Simulation summary

compound & space group & case & theory & remark & result \\
\hline
Zn3Ga2Se6 & R3 & - & DFT (r2SCAN) & - & softest optical mode frequency at q = 0 (negative if unstable) 55.45 cm⁻¹; average high-frequency dielectric constant 6.471; orientationally averaged refractive index in the long-wavelength limit 2.544 \\
Cs$_4$Si$_4$Te$_3$Se$_7$ & P2$_1$3 & temperature: 300 & r2SCAN+rVV10 & - & κ$_L$ along the highest-κ direction at 300 K (r2SCAN, BTE) 0.19 W/m-K; κ$_L$ (avg., isotopically pure, 300 K, r2SCAN-BTE) 0.19 W/m-K; 4-phonon to total scattering rate ratio for heat-carrying modes (phonon BTE, r2SCAN, 300 K) 14.3 %; MFP below which phonons contribute 50% of κ$_{lat}$ at 300 K (r²SCAN, BTE) 6.3 nm; phononic thermal conductivity κ$_{ph}$ parallel to the crystallographic a axis at 300 K from the BTE at the r2SCAN level 0.19 W/m-K; b-axis lattice thermal conductivity at 300 K from the Boltzmann transport equation with r2SCAN 0.19 W/m-K \\
Zr$_4$S$_2$Se$_5$Te & P3m1 & antimony at the tellurium position, 1 in every 4 substituted & r2SCAN+D3(BJ) & - & a-axis lattice constant 3.764 Å; lattice constant c 24.77 Å; average distance from the impurity site to the 3 nearest atoms 2.967 Å; lattice volume change on a per-atom basis -0.408 % \\
alpha-V$_2$Zn$_3$O$_8$ & - & V 2p core level, reference: vanadium, in space group 229 & DFT (r2SCAN) & - & VBM-referenced binding energy (BE) 514.43 eV; core-level ΔE$_b$ 2.33 eV; core-level shift in the initial-state approximation 0.65 eV; screening contribution to the core-level shift 1.68 eV \\
CsVF4 & P2/c & - & r2SCAN+U & - & calculated minimum direct band gap 1.86 eV \\
Sn$_2$Al$_3$AgSc$_3$ & P-62m & - & DFT (r2SCAN) & - & absorption cross section per unit volume of a small sphere in water from 400 to 700 nm 13 μm²/μm³; absorption cross section per unit volume of a small sphere in water from 700 to 1350 nm 4.2 μm²/μm³ \\
LuSc2ZnN & P4/mmm & - & DFT (r2SCAN) & without LO-TO splitting & top zone-centre optical mode 454 cm⁻¹ \\
Hf$_2$GeSiAs$_2$ & P-4m2 & - & DFT (r2SCAN) & - & calculated E$_g$ 0.00 eV \\
alpha-Zr$_2$N$_2$S & - & - & DFT (r2SCAN) & - & C$_{33}$ 265.7 GPa; C$_{44}$ 98.87 GPa; polycrystalline Poisson's ratio ν (Hill average) 0.285; polycrystalline longitudinal elastic wave velocity v$_l$ 7.147 km s⁻¹; polycrystalline transverse sound velocity 3.922 km s⁻¹; Debye temperature (elastic) 532.5 K \\
Rh$_2$MnLa$_2$ & Immm & - & DFT (r2SCAN) & - & density of electronic states at ε$_F$ 0.72 per eV per atom \\
Ir$_4$MnCa$_2$P$_3$ & P-4m2 & - & DFT (r2SCAN) & - & average atomic basin volume of calcium from Bader analysis 12.1 Å^3; average atomic basin volume of manganese from Bader analysis 11.1 Å^3; average atomic basin volume of iridium from Bader analysis 20.4 Å^3; average atomic basin volume of phosphorus from Bader analysis 15.1 Å^3 \\
CoPt2Pd2 & I4mm & - & DFT (LDA) & - & average DOS within approximately ±0.2 eV of the Fermi level 1.340 states/eV per atom; spin polarisation near the Fermi level -19.45 %; largest atomic spin magnetic moment 1.923 μB \\
Fe$_2$AsTe$_3$ & Pm & - & DFT (r2SCAN) & - & rigidity modulus 69.3 GPa; elastic modulus 162 GPa; ν 0.17; density 7.76 g/cc; K 79.6 GPa; A$_U$ 0.42 \\
Cs2Cu3CoF10 & P-1 & - & r2SCAN+U & - & electron effective mass at 10° from the c axis 4.5 mₑ; electron effective mass m* along a direction tilted 9° from the reciprocal axis a* 5.0 mₑ; electron effective mass m$_e$* (18° off the b-axis) 18 mₑ \\
Ga2Al4S9 & Cmc21 & - & DFT (r2SCAN) & - & rigidity modulus 15 GPa; elastic modulus 36 GPa \\
Cr$_2$MoSi$_6$ & C222 & p-type carriers & HSE06 with spin–orbit coupling & - & Seebeck coefficient (1e+18 cm⁻³ doping, 600 K) 644 μV K⁻¹; Seebeck coefficient (1e+19 cm⁻³ doping, 600 K) 446 μV K⁻¹; Seebeck coefficient (1e+20 cm⁻³ doping, 600 K) 256 μV K⁻¹; Seebeck coefficient (1e+21 cm⁻³ doping, 600 K) 116 μV K⁻¹ \\